DFT results

With r2SCAN, we obtain for the (131) surface plane of Y₅Ge₆ (Cmmm, orthorhombic) a surface energy of 0.89 J/m2.

Calculations on the (101) surface plane of BaLa₂PdO₅ (P4/mbm, tetragonal) (terminated by La over 2 O, from the bulk band edges) with r2SCAN yield a surface electron affinity of 1.05 eV.

With r2SCAN, we obtain for Y2PdAuGa4 (Amm2) a plasma frequency of 3.44 eV, a rms Fermi velocity of 5.78 ×10⁵ m/s, a resistivity times mean free path of 26.2 ×10⁻¹⁶ Ω m², a lowest plasma frequency of 2.77 eV, a highest plasma frequency of 3.81 eV and a resistivity times mean free path along best axis of 20.7 ×10⁻¹⁶ Ω m².

Calculations on Y₂Cu(SO₄)₂(TeO₃)₂ (P1̄, triclinic) with r2SCAN yield an electrons per atom (filled shells, Y 4d) of 1.1, a band centre from the valence band top (filled shells, Y 4d) of -4.33 eV, an electrons per atom (filled shells, Cu 3d) of 9.2, a band centre from the valence band top (filled shells, Cu 3d) of -1.90 eV, an electrons per atom (filled shells, Te 5s) of 1.4 and a band centre from the valence band top (filled shells, Te 5s) of -8.60 eV.

With r2SCAN, we obtain for ZnPdF₄ (C2/c, monoclinic) an electron density of states mass of 11 m_e, an effective density of conduction states at 300 K of 8.8e+20 per cm³, a distance to the next conduction band of its spin of 0.00 eV, a hole mass of 21 m_e, a hole density of states mass of 16 m_e and an effective density of valence states at 300 K of 1.6e+21 per cm³.

Calculations on BaSO3 (P21/m) with r2SCAN yield a quadrupole coupling size (S) of 33.6 MHz and a highest NQR line (S) of 16.8 MHz.

Calculations on YVFe₁₀Co (Imm2, orthorhombic) with r2SCAN yield a volume of 13.2 Å³/atom.

With r²SCAN+DMFT at 600 K with a fixed double counting, paramagnetic, we obtain for NiPd₇ (Fm3̄m, cubic) (double counting: fixed, bands: r2scan, kelvin: 600) a paramagnet's gap by DMFT of 0.0 eV, a paramagnet's largest lasting local moment along one axis by DMFT of 0.84 μB and a largest instantaneous local moment along one axis by DMFT of 1.03 μB.

With r2SCAN, we obtain for Mg₉InSn₂ (P4/mmm, tetragonal) (in the Mg₉InGa₂ lattice) a density of states within about 0.4 eV of the Fermi level of 0.345 states/eV per atom.

Calculations on DyMo₂Fe₁₀ (Immm, orthorhombic) with r2SCAN (remark: 4f moments left out) yield a largest atomic moment of 2.94 μB, a magnetisation of 1.53 T, a size of the spin polarisation at Fermi level of 33 % and a lead of parallel spins over the best other order of 114 meV per magnetic atom. Measurements on DyMo2Fe10 (ThMn12 type, I4/mmm) find a saturation moment per atom of 0.338 μB (4.2 K).

With r²SCAN with spin–orbit coupling, we obtain for n-type carriers in Ag₂BeSnSe₄ (I4̄2m, tetragonal) (remark: The undoped crystal's own electrons and holes change the coefficient by 10 μV/K or more up to 10¹⁹ per cm³ at 600 K and up to 10¹⁹ at 900 K, and the second set's often at heavier doping and lower temperature too. Those values hang on the gap, and on giving electrons and holes the same relaxation time. r2SCAN usually makes a gap too narrow. HSE06 gives these bands a gap of 0.64 eV) a Seebeck coefficient at 300 K (doping 1e+18 per cm³) of -186 μV/K, a Seebeck coefficient at 300 K (doping 1e+19 per cm³) of -73 μV/K and a Seebeck coefficient at 300 K (doping 1e+20 per cm³) of -64 μV/K.

Calculations on Cr₂IrPt (Cmcm, orthorhombic) with r2SCAN yield a formation energy of -0.31 eV/atom.

With r2SCAN, we obtain for SrNiCu (P-6m2) a wavelength (dip in reflectance) of 610 nm and a reflectance (dip in reflectance) of 47 %.

Calculations on ZnBeS₂ (Cm, monoclinic) (temperature: 300 K) with r2SCAN yield a frequency below which heat is carried in 100 nm grains (50%) of 84 cm-1 and a frequency below which heat is carried in 100 nm grains (90%) of 213 cm-1.

With r2SCAN, we obtain for neutral v_Na in NaBa₃SbO₆ (R3̄c, rhombohedral) (periodic cell with 44 atoms) a calculated widest gap near the Fermi level of 3.676 eV and a calculated gap between filled and empty levels of 0.000 eV.

Calculations on Pt_La in A-lanthanum oxide with r²SCAN with HSE06 band edges (remark: further charges may be stable) yield a transition level above valence band (-1/-3) of 3.33 eV and a transition level below conduction band (-1/-3) of 1.96 eV.